Computed values

r²SCAN gives Bi8TiF6 (P4/nmm) a volume of the conventional unit cell (30 atoms) of 796.8 Å³.